crystal; symmetry; method; remark; magnetic moment per formula unit [μB]
Zr4Cr3N7; C2/m, no. 12; r2SCAN+rVV10; another spin order may be lower; 7.98
KHSeO3; P-1; r2SCAN+rVV10; -; 0.00
InFeRh4Al2; P4/mmm, no. 123; N12; not the ground state; 3.90
Ag2InSbO6; C2/c, no. 15; r2SCAN+rVV10; the magnetic order is undecided; 0.00
WRu2Co3; P3m1, no. 156; DFT (PBE); another spin order may be lower; 3.60
Rb2RuBr2Cl4; I4/mmm, no. 139; r2SCAN+rVV10; -; 0.00
Sc2GeO5; C2/c, no. 15; DFT (r2SCAN); -; 0.00
Fe3Co2Ni; P4/mmm; DFT (LDA); -; 12.14
BaAgCuTe2; P3m1, no. 156; r2SCAN+rVV10; -; 0.00
Ag3TaSe4; P-43m, no. 215; DFT (r2SCAN); -; 0.00
Hf7Hg2H; I4/mmm; DFT (r2SCAN); -; 0.00
BaCr2Te4; P-1, no. 2; DFT (r2SCAN); the magnetic order is undecided; 6.00